First-principles data

We ran PET-OMat-S (machine-learned potential) on FeTeO3F in P21/c (remark: not the ground state) and found that its volume of the conventional unit cell (24 atoms) is 331.9 Å³.

We ran DFT-r2SCAN on Zn3GaRhO6 in R3m and found that its unit cell volume (hexagonal axes, 33 atoms) is 369.3 Å³ and its volume per atom is 11.19 Å³.

We ran DFT-PBE on Ge3Si2 in R3m and found that its conventional cell volume (hexagonal axes) is 685.3 Å³ and its number of formula units Z is 6.

When Cu2SbI in P3m1 is calculated with PBE+D4, the unit cell volume is 306.7 Å³ and the number of formula units Z is 3.

When LaAlTeO6 in P-31c is calculated with r²SCAN+rVV10, the unit cell volume is 231.3 Å³ and the number of atoms in the cell is 18.

When Y2SnC in P63/mmc is calculated with PET-OMAD-S (machine-learned potential), the unit cell volume is 173.9 Å³ and the number of formula units Z is 2.

We ran DFT-r2SCAN on BaSr3O8 in Immm and found that its cell volume V is 351.5 Å³ and its number of formula units Z is 2.

When MgCd2ZnTe4 in Amm2 is calculated with DFT (LDA), the volume of the unit cell is 501.9 Å³ and the number of formula units Z is 2.

We ran r²SCAN+rVV10 on CaLaCd2 in Fm-3m and found that its unit-cell volume is 458.8 Å³ and its number of atoms in the cell is 16.

We ran HSE06+D3 on C4H12I4N2 in P-1 and found that its unit cell volume (Z = 1) is 327.4 Å³.

When Ba3Tm2Lu2O9 in R3 is calculated with DFT-r2SCAN, the unit cell volume (hexagonal axes, Z = 3) is 778.1 Å³ and the volume per atom is 16.21 Å³.

We ran PET-OMAD-S+D3(BJ) (machine-learned potential) on Mg2ZnO3 in P-3m1 and found that its unit cell volume (6 atoms) is 55.59 Å³ and its volume per atom is 9.266 Å³.

When Sr2CaTeO6 in R-3 is calculated with DFT-r2SCAN, the volume of the conventional unit cell (hexagonal axes, 30 atoms) is 418.5 Å³.

When Cd3HgZn3Te7 in R3m is calculated with Stillinger-Weber (force field), the unit cell volume (hexagonal axes) is 1318 Å³, the number of formula units Z is 3 and the volume per atom is 31.38 Å³.

We ran DFT-r2SCAN on BiIr2O6 in P-31m and found that its unit cell volume (9 atoms) is 115.5 Å³.

When AgAu2Sn in Cmc21 is calculated with DFT-PBEsol, the volume of the conventional unit cell (16 atoms) is 305.7 Å³.

We ran DFT-HSE06 on ZnBe2N2 in Amm2 and found that its unit-cell volume is 175.8 Å³, its number of formula units Z is 4 and its volume per atom is 8.790 Å³.

When Y2HfN3 in P-3m1 is calculated with DFT-r2SCAN, the unit cell volume (6 atoms) is 80.52 Å³ and the volume per atom is 13.42 Å³.

When MgAl2S4 in R3m is calculated with DFT-r2SCAN, the unit cell volume (hexagonal axes) is 789.2 Å³ and the number of formula units Z is 6.

When Ba5TbTe3 in P-1 is calculated with DFT-r2SCAN, the unit cell volume (Z = 16) is 6863 Å³.

We ran PET-OMat-S (machine-learned potential) on hcp hafnium and found that its cell volume V is 44.81 Å³, its number of atoms in the cell is 2 and its volume per atom is 22.41 Å³.

We ran DFT-r2SCAN on CaY4As4Te in I4/m and found that its unit cell volume (Z = 2) is 522.4 Å³ and its volume per atom is 26.12 Å³.

We ran DFT-HSE06 on vacancy-ordered double perovskite cesium hafnium iodide and found that its unit cell volume (36 atoms) is 1687 Å³.

When LaScBe4C4 in P4/mmm is calculated with DFT-r2SCAN, the cell volume (10 atoms) is 94.30 Å³.

We ran r²SCAN+U on Rb2NiAuO4 in Cm and found that its unit cell volume (16 atoms) is 330.4 Å³.

We ran DFT-r2SCAN on TiSeBr in Pm and found that its unit cell volume is 151.1 Å³ and its number of atoms in the cell is 6.

We ran SCAN+rVV10 on Co2WSi3 in P-4m2 and found that its cell volume is 79.21 Å³ and its number of atoms in the cell is 6.

When Co3CuAl4 in Pmmm is calculated with DFT-PBEsol, the cell volume (8 atoms) is 93.23 Å³ and the volume per atom is 11.65 Å³.

We ran DFT-r2SCAN on Ca2TiNi3As4 in P-4m2 and found that its volume of the conventional unit cell is 170.7 Å³ and its number of formula units Z is 1.

When Y2CN2O2 in P-3m1 is calculated with MS-B86bl, the volume of the conventional unit cell (Z = 1) is 99.31 Å³ and the volume per atom is 14.19 Å³.

When lutetium arsenate in I41/amd is calculated with PET-OMAD-S (machine-learned potential), the volume of the conventional unit cell is 313.4 Å³, the number of atoms in the cell is 24 and the volume per atom is 13.06 Å³.

We ran DFT-PBEsol on wolframite-type zinc molybdate and found that its unit cell volume (Z = 2) is 129.8 Å³.